Simulation summary

r2SCAN predicts that Ge substituting for S (Ge_{S}) in InS (Pnnm, no. 58) (1 in 16) has a substitution energy of 2.9 eV.

r2SCAN gives Cl substituting for S (Cl_{S}) (site 6 of 7) in Cd2MgS7Zn4 (Cm, no. 8) (1 in 14) a substitution energy of 1.3 eV.

HSE06 gives Ni substituting for Ga (Ni_{Ga}) in rock-salt GaTe (Fm-3m, no. 225) (1 in 16) a substitution energy of 0.3 eV.

PBEsol gives Cd substituting for Sc (Cd_{Sc}) in O4Sc2Sr (Fd-3m, no. 227) (1 in 8) a substitution energy of 7.9 eV.

HSE06 gives As substituting for P (site 3 of 3) in SrPt4P6 (C2/c) (1 in 24) (remark: doubtful: it includes the strain energy of another functional's geometry) a substitution energy of 0.3 eV.

LDA gives Si substituting for C (Si_{C}) in C2GeHf4P (P-6m2, no. 187) (1 in 8) (remark: doubtful: it includes the strain energy of another functional's geometry) a substitution energy of 2.6 eV.

SevenNet-l3i5 (machine-learned potential) predicts that O substituting for S (site 2 of 2) in Y4AlS3 (Cmmm) (1 in 12) has a substitution energy of -1.0 eV.

PBEsol gives As substituting for Ge (As_{Ge}) (site 1 of 3) in ordered Zr0.5Ti0.5NiGe2 (P4mm, no. 99) (1 in 16) a substitution energy of -0.3 eV.

LDA predicts that Zn substituting for Au (Zn_{Au}) in AuLaO (P4/nmm, no. 129) (1 in 16) (remark: doubtful: it includes the strain energy of another functional's geometry) has a substitution energy of 0.3 eV.

HSE06 predicts that C substituting for N (C_{N}) in ordered In0.5Ga1.5NAs (Cmm2, no. 35) (1 in 8) has a substitution energy of 1.5 eV.

r2SCAN predicts that Ag substituting for Sr (Ag_{Sr}) in ordered SrZr0.5Ti0.5O3 (C2/m, no. 12) (1 in 6) has a substitution energy of 7.7 eV.

r2SCAN+rVV10 predicts that Fe substituting for Pt (Fe_{Pt}) in moncheite (PtTe2) (1 in 9) has a substitution energy of 1.2 eV.

PBEsol predicts that S substituting for O (site 2 of 3) in SrTa4O11 (P6322) (1 in 22) has a substitution energy of 3.9 eV.

HSE06 predicts that Zn substituting for Au (Zn_{Au}) in AuS2Sb2 (P-1, no. 2) (1 in 6) (remark: doubtful: it includes the strain energy of another functional's geometry) has a substitution energy of 0.2 eV.

PBEsol predicts that Hf substituting for Sc (site 1 of 2) in YSc2N3 (Pmmn) (1 in 8) has a substitution energy of -0.6 eV.

PBEsol predicts that Pd substituting for Au (Pd_{Au}) in AuRh3Y2 (R-3m, no. 166) (1 in 4) has a substitution energy of -0.2 eV.